First-principles data

With r²SCAN shifted to the HSE06 gap+SOC, we obtain for YBiO2S in P3m1 a RI (long-wavelength limit) of 2.62, an ε_∞ of 6.85, a refractive index at 589 nm of 2.83, a birefringence Δn at long wavelengths of 0.077, an optical birefringence at 589 nm of 0.100 and an Abbe value of 8.6.

Calculations on ZnSnSbAs in R3m with r²SCAN+rVV10 shifted to the HSE06 gap yield a RI (long-wavelength limit) of 3.77, an ε_∞ of 14.2, a refractive index at 589 nm of 4.14, a birefringence Δn at long wavelengths of 0.115, an optical birefringence at 589 nm of 1.036 and a direct absorption edge (α = 1 μm⁻¹) of 0.74 eV.

Calculations on NiFeCl6 in C2/m with r²SCAN+U+rVV10 shifted to the HSE06 gap yield a RI (long-wavelength limit) of 2.16, an ε_∞ of 4.65, a refractive index at 589 nm of 2.48, a birefringence Δn at long wavelengths of 0.375, an optical birefringence at 589 nm of 0.919 and a direct absorption edge (α = 1 μm⁻¹) of 1.78 eV.

With r²SCAN+rVV10 shifted to the HSE06 gap, we obtain for C22H18Ag4N4O8 in P-1 a RI (long-wavelength limit) of 1.87, an ε_∞ of 3.50, a refractive index at 589 nm of 1.93, a birefringence Δn at long wavelengths of 0.308, an optical birefringence at 589 nm of 0.362 and an Abbe value of 17.

Calculations on Na2Li2ZrO4 in C2/m with r²SCAN shifted to the HSE06 gap yield a RI (long-wavelength limit) of 1.75, an ε_∞ of 3.06, a refractive index at 589 nm of 1.78, a birefringence Δn at long wavelengths of 0.109, an optical birefringence at 589 nm of 0.119 and an Abbe value of 35.

Calculations on MnSbO4 in Cmmm with r²SCAN+U shifted to the HSE06 gap yield a RI (long-wavelength limit) of 2.04, an ε_∞ of 4.16, a refractive index at 589 nm of 2.10, a birefringence Δn at long wavelengths of 0.268, an optical birefringence at 589 nm of 0.288 and an Abbe value of 24.

Calculations on LaPdSbO6 in P312 with r²SCAN shifted to the HSE06 gap yield a RI (long-wavelength limit) of 2.16, an ε_∞ of 4.67, a refractive index at 589 nm of 2.25, a birefringence Δn at long wavelengths of 0.117, an optical birefringence at 589 nm of 0.141 and an Abbe value of 17.

With r²SCAN+rVV10 shifted to the HSE06 gap, we obtain for C21H13CdNO4 in P-1 a RI (long-wavelength limit) of 1.89, an ε_∞ of 3.57, a refractive index at 589 nm of 1.98, a birefringence Δn at long wavelengths of 0.503, an optical birefringence at 589 nm of 0.607 and an Abbe value of 12.